Computed values

In experiments on MgAl2O4 (Fd-3m), the cohesive energy is 6.101 eV per atom. Within diffusion Monte Carlo on cohesion (with LDA's fixed nodes), MgAl2O4 spinel is found to have a DMC atomization energy per atom of 6.11 eV atom⁻¹. CsCl-type NH4F was studied in diffusion Monte Carlo on cohesion (with LDA's fixed nodes), where its DMC atomization energy per atom equals 3.44 eV atom⁻¹. Ba2Ca2As2O (space group I4/mmm) was studied in diffusion Monte Carlo on cohesion (with LDA's fixed nodes), where its DMC atomization energy per atom equals 4.22 eV atom⁻¹. Within diffusion Monte Carlo on cohesion (with LDA's fixed nodes), LaHCl2 (space group P63/mmc) is found to have a DMC atomization energy per atom of 4.53 eV atom⁻¹.